According to r2SCAN+rVV10, K$_3$In$_{13}$As$_{10}$ in R3m has a conventional cell volume (hexagonal axes) of 2272 Å³ and a number of atoms in the cell of 78.
At the r2SCAN+rVV10 level, Mg$_2$Ti(CN$_2$)N$_2$ in C2/m shows a unit cell volume of 636.8 Å³ and a number of formula units Z of 8.
At the PET-OMat-S (machine-learned potential) level, Mo$_4$CrW$_5$Co$_2$ in C2/m shows a volume of the conventional unit cell of 365.5 Å³ and a number of formula units Z of 2.
At the PET-OMAD-S (machine-learned potential) level, Sc$_6$InN$_7$ in I4/mmm shows a conventional cell volume of 318.0 Å³ and a number of formula units Z of 2.
At the r2SCAN level, V$_3$Te$_4$ in C2/m shows a cell volume V of 343.3 Å³ and a number of formula units Z of 2.
According to PBEsol, RbLaSe$_2$ in P$\bar{3}$m1 has a unit cell volume (Z = 1) of 134.1 Å³.
According to r2SCAN, RhIrBeB$_2$ in P4/nmm has a unit cell volume (Z = 2) of 98.30 Å³.
At the r2SCAN level, CaMgZr$_3$C$_2$O$_3$ in R3m shows a unit cell volume (hexagonal axes) of 372.6 Å³, a number of formula units Z of 3 and a volume per atom of 12.42 Å³.
According to HSE06, In$_4$AlN$_2$Sb$_3$ in R3m has a unit cell volume (hexagonal axes) of 751.1 Å³, a number of formula units Z of 3 and a volume per atom of 25.04 Å³.
According to r2SCAN, CoNi$_2$In in P4/mmm (remark: doubtful) has a unit-cell volume (Z = 1) of 52.62 Å³.
According to r2SCAN, LiHgReO$_4$ in F$\bar{4}$3m has a conventional cell volume (28 atoms) of 614.9 Å³.
According to r2SCAN+D3(BJ), B3N2Sb in Fmm2 has a unit-cell volume (Z = 4) of 326.1 Å³.
According to PBEsol, Hf2Te2H3F in Fmmm has a cell volume (Z = 4) of 683.8 Å³.
According to r2SCAN, La4Ag3Ga in P4/mmm has a unit cell volume of 220.3 Å³ and a number of formula units Z of 1.
According to HSE06, MgZn$_2$Se$_2$Te in Cm has a unit cell volume (Z = 2) of 312.7 Å³.
At the r2SCAN+D4 level, Ga$_3$AlSb$_4$ in P$\bar{4}$m2 shows a unit-cell volume of 229.6 Å³, a number of formula units Z of 1 and a volume per atom of 28.70 Å³.
At the PET-MAD-S 1.6 (machine-learned potential) level, bcc Re shows a unit cell volume (2 atoms) of 29.61 Å³ and a volume per atom of 14.80 Å³.
At the r2SCAN level, Wadsley–Roth Nb$_9$O$_{21}$(PO$_4$) in I$\bar{4}$ shows a volume of the conventional unit cell (70 atoms) of 938.7 Å³.
According to PET-OMAD-S (machine-learned potential), TlInS2-II in R-3m has a unit cell volume (hexagonal axes) of 281.0 Å³, a number of atoms in the cell of 12 and a volume per atom of 23.42 Å³.
At the PET-OMat-S (machine-learned potential) level, Fe3NiO4 in Pm-3m shows a cell volume (8 atoms) of 82.77 Å³.
At the PBEsol+D3(BJ) level, CsCdP in P-6m2 shows a unit-cell volume of 89.79 Å³ and a number of atoms in the cell of 3.
At the mBEEF level, SrCaAsBr in R3m shows a unit cell volume (hexagonal axes) of 379.7 Å³ and a number of atoms in the cell of 12.
At the optB86b-vdW level, TiRuAl in P$\bar{6}$2m shows a cell volume of 135.0 Å³ and a number of atoms in the cell of 9.
According to r2SCAN+rVV10, SrZrAs$_2$ in P6$_3$/mmc has a volume of the conventional unit cell (Z = 2) of 197.2 Å³ and a volume per atom of 24.65 Å³.
According to PET-OMat-S (machine-learned potential), Mg$_6$Cd$_2$Zn$_4$Te$_3$S$_9$ in Pm has a cell volume V of 601.2 Å³, a number of formula units Z of 1 and a volume per atom of 25.05 Å³.
At the PBEsol level, D019 YAl$_3$ in P6$_3$/mmc shows a unit cell volume of 153.5 Å³ and a number of formula units Z of 2.
According to MACE-MPA-0 (machine-learned potential), Rh$_2$NiGa$_3$ in P4/mmm has a unit-cell volume of 80.87 Å³, a number of atoms in the cell of 6 and a volume per atom of 13.48 Å³.
According to r2SCAN+U, NiPd$_2$F$_6$ in P2$_1$/c has a unit cell volume (72 atoms) of 929.5 Å³ and a volume per atom of 12.91 Å³.
According to LDA, NaHg$_2$ in Fd$\bar{3}$m has a unit cell volume of 567.9 Å³ and a number of atoms in the cell of 24.
According to r2SCAN+rVV10, ordered BeSn$_{0.5}$Si$_{0.5}$As$_2$ in Pc has a unit cell volume of 325.4 Å³ and a number of atoms in the cell of 16.
According to r2SCAN, Mg3Ir4Sn in Im-3m has a unit-cell volume of 242.6 Å³ and a number of atoms in the cell of 16.
According to r2SCAN+rVV10, (NO)(PF$_6$) in P$\bar{1}$ has a unit-cell volume of 203.8 Å³ and a number of atoms in the cell of 18.